Computed values

K2NiF6 (Fm-3m) by r2SCAN+U => average volume per atom 14 A^3/atom